Crystal & Symmetry & Method & Result \\
\hline
CdPrCsTe3 & No. 63 & r²SCAN and r²SCAN+rVV10 & high-frequency dielectric constant 6.14; vibrational part of the static dielectric constant 5.91; refraction index 2.48; birefringence δ 0.404; sub-gap reflectivity R 0.181; high-frequency polarizability α∞ 35.0 Å³ per formula unit \\
Cs2W3O12Te & No. 173 & revPBE & high-frequency dielectric constant 4.01 \\
Ta7LuO19 & No. 188 & r2SCAN & high-frequency dielectric constant 5.06; vibrational part of the static dielectric constant 35.6; refraction index 2.25; birefringence δ 0.059; sub-gap reflectivity R 0.148; high-frequency polarizability α∞ 45.5 Å³ per formula unit \\
SnHg2Se4 & No. 82 & HSE06 & high-frequency dielectric constant 8.50; refraction index 2.92; birefringence δ 0.042; sub-gap reflectivity R 0.239; high-frequency polarizability α∞ 33.6 Å³ per formula unit \\